{"compound": "NiPt₂Pd₃Fe₂", "space_group": "Amm2, no. 38", "method": "SOGGA", "magnetization M [μB per atom]": 0.97}
{"compound": "IrBa₆O₂", "space_group": "C2/c, no. 15", "method": "r²SCAN+rVV10", "magnetization M [μB per atom]": 0.07}
{"compound": "CeCu2Zn3", "space_group": "P6/mmm", "method": "DFT-r2SCAN", "magnetization M [μB per atom]": 0.00}
{"compound": "Al₂MnMo₃C₂", "space_group": "P3m1, no. 156", "system": "(11-20)-oriented surface, 4.4 Å film", "method": "DFT-r2SCAN", "magnetization M [μB per atom]": 0.48}
{"compound": "CuCeBaSe₂S", "space_group": "Cmcm, no. 63", "method": "r²SCAN+rVV10", "magnetization M [μB per atom]": 0.00}
{"compound": "NiYBaO₄", "space_group": "Pnma, no. 62", "method": "r²SCAN+U", "magnetization M [μB per atom]": 0.00}
{"compound": "AlMn₂AgO₄", "space_group": "I-42m, no. 121", "method": "DFT-PBEsol", "remark": "not the ground state", "magnetization M [μB per atom]": 1.25}
{"compound": "Hf3Ni4As4", "space_group": "Pm", "method": "DFT-r2SCAN", "magnetization M [μB per atom]": 0.00}
{"compound": "ErFe2Si2", "space_group": "I4/mmm", "system": "+1% biaxial strain in the (001) plane", "method": "DFT-r2SCAN", "remark": "doubtful: the cell isn't fully relaxed", "magnetization M [μB per atom]": 0.96}
{"compound": "HfNp₃Rb₂O₁₂", "space_group": "R-3m, no. 166", "method": "DFT-r2SCAN", "magnetization M [μB per atom]": 0.00}
{"compound": "NaBaUO4", "space_group": "I4mm", "method": "r²SCAN+U", "magnetization M [μB per atom]": 0.00}
{"compound": "UMgCsSe₃", "space_group": "P2₁/m, no. 11", "method": "r²SCAN+rVV10", "magnetization M [μB per atom]": 0.50}
{"compound": "VRhS₄", "space_group": "Pnma, no. 62", "method": "r²SCAN+rVV10", "magnetization M [μB per atom]": 0.33}
{"compound": "IrPt₂CoTe₆", "space_group": "R3m, no. 160", "method": "r²SCAN+rVV10", "magnetization M [μB per atom]": 0.00}
{"compound": "AuCr₂Se₄", "space_group": "Fd-3m, no. 227", "system": "spins up-up-down-down", "method": "DFT-PBEsol", "magnetization M [μB per atom]": 0.00}
{"compound": "NbIr2B2", "space_group": "Cc", "method": "DFT-r2SCAN", "magnetization M [μB per atom]": 0.00}
{"compound": "Ir3Ge2", "space_group": "Cmcm", "method": "DFT-r2SCAN", "magnetization M [μB per atom]": 0.00}
{"compound": "RuLaBa₂O₆", "space_group": "R-3, no. 148", "system": "+1.6% uniaxial strain along [1-100], other dimensions held", "method": "DFT-r2SCAN", "magnetization M [μB per atom]": 0.30}
{"compound": "Mn₅V₄Nb", "space_group": "P4/mmm, no. 123", "method": "DFT-r2SCAN", "magnetization M [μB per atom]": 0.00}
{"compound": "Co₃YB₂", "space_group": "P6/mmm, no. 191", "method": "DFT-PBE", "magnetization M [μB per atom]": 0.00}
{"compound": "OsCd₁₆Hg₁₅O₁₆Se₁₆", "space_group": "P1, no. 1", "method": "DFT-r2SCAN", "remark": "the magnetic order is undecided", "magnetization M [μB per atom]": 0.01}
{"compound": "FeI₃Cl₄", "space_group": "Imm2, no. 44", "method": "r²SCAN+U+rVV10", "magnetization M [μB per atom]": 0.00}
{"compound": "CsCe2NiS5", "space_group": "Immm", "method": "DFT-r2SCAN", "magnetization M [μB per atom]": 0.00}
{"compound": "Al₃Mn₄Sc₂C₃", "space_group": "C2/c, no. 15", "method": "r²SCAN+rVV10", "remark": "the magnetic order is undecided", "magnetization M [μB per atom]": 0.11}